VWMo (Amm2) by DFT (r2SCAN) → resistivity times mean free path along worst axis 10.9 ×10⁻¹⁶ Ω m²
Cr2Ni3Rh3 (Pmmm) by DFT (r2SCAN) → resistivity times mean free path along worst axis 11.4 ×10⁻¹⁶ Ω m², spin polarisation of current 40 %
HfNiAuAl (P-3m1) by DFT (r2SCAN) → resistivity times mean free path along worst axis 31.2 ×10⁻¹⁶ Ω m²
La₅Si₄ (P4₁2₁2) by DFT (r2SCAN) → resistivity times mean free path along worst axis 61.7 ×10⁻¹⁶ Ω m², spin polarisation of current 20 %